Computed values

Calculations on Mg2AuInS4 (I-42m) with r²SCAN yield an effective mass of electrons in the (001) plane of 0.21 mₑ and an electron effective mass along [001] of 0.24 mₑ.
Calculations on Cs2AgBi (Cmcm) with r2SCAN+rVV10 shifted to the HSE06 gap yield a refractive index for 589 nm light polarised parallel to the a-axis of 3.11, a refractive index nb at 589 nm of 4.61 and a refractive index along the c axis at 589 nm of 4.25.
Calculations on AgAlGeSe4 (I-4) with r2SCAN+rVV10 yield a one-dimensional rms displacement of Ag atoms at 298 K of 0.153 Å, a one-dimensional rms displacement of Al atoms at 298 K of 0.114 Å, a one-dimensional rms displacement of Ge atoms at 298 K of 0.102 Å and a one-dimensional rms displacement of Se atoms at 298 K of 0.114 Å.
Calculations on Th3P4 (I-43d) with TASK yield a computed difference between the minimum direct gap and the fundamental gap with the TASK functional of 0.06 eV.
Calculations on NiPS3 (R-3) with r2SCAN+rVV10 yield a one-dimensional rms displacement of Ni atoms at 298 K of 0.099 Å, a one-dimensional rms displacement of P atoms at 298 K of 0.086 Å and a one-dimensional rms displacement of S atoms at 298 K of 0.095 Å.
With r2SCAN and r2SCAN+rVV10, we obtain for HgCd3Te4 (I-42m) an electronic contribution to the dielectric constant of 8.69, an ionic dielectric constant of 4.23, an index of refraction (n) of 2.95, a birefringence of 0.003, an optical reflectivity at photon energies below Eg of 0.244 and an electronic polarizability volume of 47.6 Å³ per formula unit.
With r²SCAN, we obtain for Mg7(HPO4)4(PO4)2 (P-1) an elastic constant C11 of 225 GPa, an elastic constant C12 of 63.5 GPa, an elastic constant C13 of 52.4 GPa, an elastic constant C22 of 201 GPa, an elastic constant C23 of 70.3 GPa and an elastic constant C33 of 167 GPa.
Calculations on Ba3Ce2O6 (C2/m) with HSE yield a computed band-gap energy of 1.15 eV.
Calculations on SrNiOS (P4/nmm) with HSE yield a computed band-gap energy of 2.72 eV.
Calculations on ordered BeTe0.75Se0.25 (I-42m) (temperature: 300) with r2SCAN+rVV10 yield a c-axis phonon thermal conductivity κph at T = 300 K (Boltzmann transport equation, r²SCAN meta-GGA) of 39.99 W/(m K).
With HSE, we obtain for CsThS3 (C2/m) a computed band-gap energy of 2.68 eV.
With r²SCAN, we obtain for Sc2RhCuGa4 (102) (Amm2) (outermost layer Sc, subsurface Ga) a work function of 3.78 eV.